r²SCAN run on Fr2RbCdF5 (P4/mmm) finished: unit cell volume (Z = 1) = 204.4 Å³
r²SCAN run on Ca2ZnSn (P4/mmm) finished: unit cell volume = 105.8 Å³, number of formula units Z = 1
PBE run on CuZn2ScSe4 (I-42m) finished: unit cell volume = 385.6 Å³, number of atoms in the cell = 16, volume per atom = 24.10 Å³
PET-MAD-S 1.6 (machine-learned potential) run on AgPb3 (Pm-3m) finished: unit cell volume (4 atoms) = 111.9 Å³, volume per atom = 27.98 Å³
PBE+D3 run on TaPt3 (P21/m) finished: unit cell volume = 247.4 Å³, number of atoms in the cell = 16
r²SCAN run on Ir9In5B4 (P-62m) finished: unit cell volume (18 atoms) = 279.9 Å³, volume per atom = 15.55 Å³
r²SCAN run on Pd6Se (Pnma) finished: unit cell volume = 446.3 Å³, number of atoms in the cell = 28
HSE06 run on MgZnZr6O2 (Fm-3m) finished: unit cell volume = 704.6 Å³, number of atoms in the cell = 40, volume per atom = 17.61 Å³
MACE-MPA-0+D3(BJ) (machine-learned potential) run on Ca3BSbO3 (P6_3/mmc) finished: unit cell volume (16 atoms) = 283.2 Å³
GFN1-xTB (tight binding) run on WMo2ReS8 (Pmm2) (remark: doubtful: it relaxed to a cell whose proportions differ from the given one's by over 8%) finished: unit cell volume = 209.3 Å³, number of formula units Z = 1, volume per atom = 17.44 Å³
r²SCAN run on AgAlSi (P4/nmm) finished: unit cell volume (6 atoms) = 105.4 Å³
r²SCAN run on CaTlAlS4 (Cmcm) finished: unit cell volume = 689.1 Å³, number of formula units Z = 4
r²SCAN run on CuZnGaS3 (Cm) finished: unit cell volume (Z = 4) = 454.8 Å³
MACE-MPA-0+D3(BJ) (machine-learned potential) run on Y2AsPO8 (I-4m2) finished: unit cell volume = 307.6 Å³, number of atoms in the cell = 24, volume per atom = 12.82 Å³
r²SCAN+rVV10 run on SrCu2GeSe4 (I222) finished: unit cell volume (16 atoms) = 375.7 Å³, volume per atom = 23.48 Å³
PBE run on In4Te3S (Cmmm) finished: unit cell volume = 1032 Å³, number of formula units Z = 4, volume per atom = 32.25 Å³
PET-OMat-S (machine-learned potential) run on CaCN2 (R-3m) finished: unit cell volume (hexagonal axes) = 178.9 Å³, number of formula units Z = 3, volume per atom = 14.91 Å³
r²SCAN run on BeSi2O5 (Ccc2) finished: unit cell volume (Z = 4) = 369.9 Å³
r²SCAN run on Sc15HfO24 (R-3) finished: unit cell volume (hexagonal axes) = 1436 Å³, number of atoms in the cell = 120, volume per atom = 11.97 Å³
PBE run on NbO2 (Pbca) finished: unit cell volume = 262.9 Å³, number of formula units Z = 8, volume per atom = 10.96 Å³
PET-MAD-S 1.6 (machine-learned potential) run on Ga5As2P3 (I-4m2) finished: unit cell volume (20 atoms) = 424.5 Å³, volume per atom = 21.22 Å³
PET-MAD-S 1.6 (machine-learned potential) run on CsScBiH (P3m1) finished: unit cell volume (Z = 1) = 137.6 Å³
r²SCAN run on La2Ir7 (R-3m) finished: unit cell volume (hexagonal axes, Z = 6) = 987.1 Å³
HSE06 run on NiAl2 (P-62m) finished: unit cell volume = 118.9 Å³, number of formula units Z = 3
r²SCAN run on Fe3Co (R-3m) finished: unit cell volume (hexagonal axes, Z = 6) = 275.8 Å³
r²SCAN+rVV10 run on Pb2ZrO5 (P2_1/c) finished: unit cell volume (64 atoms) = 921.6 Å³
RPBE run on V4O7 (P-1) finished: unit cell volume = 230.1 Å³, number of atoms in the cell = 22, volume per atom = 10.46 Å³
r²SCAN50 run on Cs2ZnPbCl6 (Fm-3m) finished: unit cell volume (Z = 4) = 1186 Å³, volume per atom = 29.64 Å³
r²SCAN run on SiS2 (Fd-3m) finished: unit cell volume = 901.8 Å³, number of formula units Z = 8
r²SCAN run on NaTaSO2 (P4/mmm) finished: unit cell volume = 76.53 Å³, number of formula units Z = 1, volume per atom = 15.31 Å³
PBEsol run on Fe7Ir3PdNi3 (P4mm) finished: unit cell volume (Z = 1) = 167.6 Å³
SevenNet-l3i5+D3(BJ) (machine-learned potential) run on NaInGeO4 (I-4) finished: unit cell volume (Z = 2) = 227.7 Å³